Simulation summary

r2SCAN+U, scaled to measurement run on spinel CdAl2O4 (Fd-3m) finished: Mn²⁺ emission energy (r2SCAN+U) = 2.46 eV
r2SCAN+U, scaled to measurement run on Mg3ZnO4 (Pm-3m) finished: Mn²⁺ emission energy (r2SCAN+U) = 1.74 eV